First-principles data

1. TiRu2Ni in P4/mmm: r2SCAN unit cell volume 52.48 Å³, number of atoms in the cell 4, volume per atom 13.12 Å³
2. A15 Ta$_{3}$Sn: PBEsol unit cell volume (8 atoms) 145.7 Å³
3. Ca$_{4}$Al$_{3}$Si in No. 25: r2SCAN cell volume (Z = 1) 218.2 Å³
4. AlPSnS in No. 156: HSE06+D3 volume of the unit cell 99.00 Å³, number of formula units Z 1, volume per atom 24.75 Å³
5. SrNbO$_{2}$S in No. 123: LDA volume of the unit cell (5 atoms) 78.13 Å³
6. Al$_{3}$P$_{2}$As in No. 156: GFN1-xTB (tight binding) unit cell volume 128.7 Å³, number of formula units Z 1, volume per atom 21.45 Å³
7. TiIrO$_{4}$ in No. 31: MACE-MPA-0 (machine-learned potential) unit cell volume 131.2 Å³, number of atoms in the cell 12
8. BaMnSb2 in P4/nmm: PBE volume of the unit cell (8 atoms) 244.0 Å³, volume per atom 30.50 Å³
9. MoAgSi$_{2}$ in No. 59: r2SCAN unit cell volume (8 atoms) 122.7 Å³
10. AgAlSn in No. 2: r2SCAN volume of the unit cell 123.2 Å³, number of atoms in the cell 6
11. YAu$_{2}$Si$_{2}$ in No. 139: r2SCAN+rVV10 cell volume V 181.8 Å³, number of atoms in the cell 10
12. CrRh in No. 166: r2SCAN (remark: not the ground state; doubtful) unit cell volume (hexagonal axes, 6 atoms) 75.89 Å³
13. CdZnSSe in No. 186: vdW-DF-C09 unit cell volume 192.4 Å³, number of formula units Z 2
14. Cu2CdSnSe3S in Cm: r2SCAN unit-cell volume (Z = 2) 378.7 Å³
15. WVSeTe$_{3}$ in No. 156: rev-vdW-DF2 volume of the conventional unit cell 144.1 Å³, number of atoms in the cell 6
16. PbSi$_{5}$Ge$_{6}$ in No. 8: WC unit-cell volume 556.2 Å³, number of formula units Z 2
17. Rb$_{2}$NaInI$_{4}$ in No. 10: vdW-DF3-opt2 conventional cell volume 343.1 Å³, number of atoms in the cell 8
18. B$_{7}$NP$_{6}$ in No. 146: r2SCAN volume of the unit cell (hexagonal axes) 451.0 Å³, number of atoms in the cell 42
19. ZrPtPd2 in P4/mmm: PET-OMAD-S (machine-learned potential) volume of the conventional unit cell 62.85 Å³, number of atoms in the cell 4
20. In$_{2}$GaSb$_{2}$As in No. 156: LDA unit cell volume (Z = 1) 179.3 Å³, volume per atom 29.88 Å³
21. HfTi$_{3}$Ge$_{2}$ in No. 42: PET-OMAD-S (machine-learned potential) unit-cell volume 397.3 Å³, number of formula units Z 4, volume per atom 16.55 Å³
22. C$_{20}$H$_{17}$N$_{3}$ in No. 4: r2SCAN+rVV10 volume of the unit cell 707.2 Å³, number of atoms in the cell 80
23. BaZn$_{2}$O$_{3}$ in No. 36: r2SCAN unit cell volume (Z = 4) 358.3 Å³
24. Pt3NiAl4 in R3: PBEsol unit-cell volume (hexagonal axes) 333.5 Å³, number of formula units Z 3